YZr$_2$In [Cmcm, #63] | r2SCAN | shear modulus 29.6 GPa | Young's modulus 77.8 GPa | Poisson ratio 0.31 | density 6.16 g/cm³ | hydrostatic bulk modulus 69.0 GPa | universal anisotropy index 3.8
C$_{26}$H$_8$F$_2$N$_4$S$_4$ [P-1, #2] | r²SCAN+rVV10 | shear modulus 9.8 GPa | Young's modulus 24.4 GPa | Poisson ratio 0.24 | density 1.76 g/cm³ | hydrostatic bulk modulus 14.8 GPa | universal anisotropy index 2.2
LaZn$_{13}$ [Fm-3c, #226] | r2SCAN | shear modulus 49.3 GPa | Young's modulus 126 GPa | Poisson ratio 0.28 | density 7.51 g/cm³ | hydrostatic bulk modulus 93.6 GPa | universal anisotropy index 0.04
BaRh$_2$Ga$_2$ [Fddd, #70] | r2SCAN | shear modulus 29.6 GPa | Young's modulus 79.2 GPa | Poisson ratio 0.34 | density 7.44 g/cm³ | hydrostatic bulk modulus 75.7 GPa | universal anisotropy index 0.53
MgTiN2 [R-3m] | r2SCAN | shear modulus 170 GPa | Young's modulus 405 GPa
CaNi$_3$Cu$_2$ [P6/mmm, #191] | r2SCAN | shear modulus 62.9 GPa | Young's modulus 162 GPa | Poisson ratio 0.29 | density 6.90 g/cm³ | hydrostatic bulk modulus 125 GPa | universal anisotropy index 0.10
Ba$_3$MgSn$_2$ [Ibam, #72] | r2SCAN | shear modulus 12.2 GPa | Young's modulus 31.0 GPa | Poisson ratio 0.27 | density 4.60 g/cm³ | hydrostatic bulk modulus 21.4 GPa | universal anisotropy index 1.4
Rb$_7$InBr$_4$F$_4$ [R3m, #160] | r2SCAN | shear modulus 9 GPa | Young's modulus 22 GPa
Ti$_4$In$_3$ [P6/mmm, #191] | r2SCAN | shear modulus 72.8 GPa | Young's modulus 175 GPa | Poisson ratio 0.20 | density 6.66 g/cm³ | hydrostatic bulk modulus 96.6 GPa | universal anisotropy index 0.00
Cu$_2$NiO$_3$ [Pmmn, #59] | r²SCAN+U | shear modulus 65 GPa | Young's modulus 166 GPa
La$_2$MgPtO$_6$ [R-3, #148] | r2SCAN | shear modulus 72.6 GPa | Young's modulus 190 GPa | Poisson ratio 0.31 | density 7.95 g/cm³ | hydrostatic bulk modulus 162 GPa | universal anisotropy index 0.36
Zr5PdZn4 [P4/mmm] | r2SCAN | shear modulus 40.8 GPa | Young's modulus 110 GPa | Poisson ratio 0.35 | density 7.43 g/cm³ | hydrostatic bulk modulus 119 GPa | universal anisotropy index 1.4